{"compound": "intermetallic Zr6IrPd", "space_group": "No. 139", "method": "r²SCAN", "principal EFG component Vzz at the Pd site [×10²¹ V/m²]": -5.95, "Pd quadrupolar asymmetry parameter ηQ": 0.00, "absolute value of eQV_zz/h at the palladium nucleus [MHz]": 94.9, "max. NQR freq. (Pd) [MHz]": 28.5}
{"compound": "intermetallic Ti5Au", "space_group": "No. 123", "method": "GGA-PBEsol", "density of electronic states g(E) within roughly 0.2 eV on either side of the Fermi level [states/eV per atom]": 1.210, "Voigt–Reuss–Hill shear modulus [GPa]": 48.93, "E_Hill [GPa]": 130.2, "C11 [GPa]": 202.2, "C12 [GPa]": 65.94, "C13 [GPa]": 112.6}
{"compound": "thallium strontium protactinium oxide Tl3Sr2PaO6", "space_group": "No. 12", "method": "r²SCAN", "conduction-band effective mass [m_0]": 0.64}
{"compound": "intermetallic Sc8ZnGa2", "space_group": "No. 12", "method": "r²SCAN", "rigidity modulus [GPa]": 32.7, "E [GPa]": 84.2, "Poisson's ratio": 0.29, "D_calc [g/cm^3]": 3.94, "inverse volume compressibility [GPa]": 64.9, "universal elastic anisotropy (AU)": 0.95}
{"compound": "CBrN", "space_group": "R3m", "method": "r²SCAN+D3(BJ)", "atomic volume [A^3/atom]": 21.7}
{"compound": "Sc3Co2", "space_group": "P-3m1", "method": "r²SCAN", "absorptive part of the interband relative permittivity at 3 eV": 15, "absorptive part of the interband relative permittivity at 5 eV": 7.8}
{"compound": "Mg2SnGeP4", "space_group": "No. 82", "method": "r²SCAN", "rigidity modulus [GPa]": 32, "E [GPa]": 83}
{"compound": "leiteite zinc metaarsenite", "system": "arsenic self-interstitial", "method": "DD-RSH-CAM", "ε(+3/+1) − Ev [eV]": 1.97, "Ec − ε(+3/+1) [eV]": 4.04, "ε(+1/0) − Ev [eV]": 3.58, "Ec − ε(+1/0) [eV]": 2.43, "ε(0/-1) − Ev [eV]": 3.63, "Ec − ε(0/-1) [eV]": 2.39}
{"compound": "magnesium cadmium selenide MgCdSe2", "space_group": "No. 123", "method": "vdW-DF3-opt2", "density of electronic states g(E) within roughly 0.2 eV on either side of the Fermi level [states/eV per atom]": 0.162, "⟨vF⟩ [10⁵ m/s]": 3.256}
{"compound": "KCuTe", "space_group": "P63/mmc", "method": "r²SCAN+rVV10", "gravimetric heat capacity at constant volume (298 K) [J/g·K]": 0.316}
{"compound": "BaAgSF", "space_group": "No. 129", "system": "(101) face, terminated by Ba over AgF, from the bulk band edges", "method": "HSE", "surface electron affinity (EA) [eV]": 0.94}
{"compound": "intermetallic MnFe3", "space_group": "No. 223", "method": "r²SCAN", "lightness (L*)": 80, "CIELAB red-green coordinate a*": 5, "CIELAB b* (+ yellow, − blue)": 1, "C* (CIELAB color)": 5}
{"compound": "sodium cadmium phosphide NaCd4P3", "space_group": "No. 166", "method": "r²SCAN", "Fröhlich coupling constant α for electrons": 0.452, "stabilisation energy of the electron polaron [meV]": 9.3, "electron polaron effective mass [m_0]": 0.071, "Fröhlich α (holes)": 1.08, "binding energy of the hole polaron [meV]": 22, "m* (hole polaron) [m_0]": 0.60}
{"compound": "silver nickel titanium selenide Ag2NiTi2Se6", "space_group": "No. 162", "method": "r²SCAN", "principal EFG component Vzz at the Ag site [×10²¹ V/m²]": -1.63, "Ag quadrupolar asymmetry parameter ηQ": 0.00, "principal EFG component Vzz at the Ni site [×10²¹ V/m²]": -0.78, "Ni quadrupolar asymmetry parameter ηQ": 0.00, "absolute value of eQV_zz/h at the nickel nucleus [MHz]": 3.06, "max. NQR freq. (Ni) [MHz]": 1.53}
{"compound": "intermetallic ScTi2Ni9", "space_group": "No. 123", "method": "r²SCAN", "ρλ figure of merit along the worst transport axis [×10⁻¹⁶ Ω m²]": 22.7}
{"compound": "BaBiBS4", "space_group": "No. 12", "system": "sulfur-site fluorine, Wyckoff site 8j, x = 0.14, y = 0.25, z = 0.57, optimal growth conditions for forming the defect", "method": "r²SCAN with HSE06 band edges", "defect formation energy E^f for a mid-gap Fermi level [eV]": 0.10}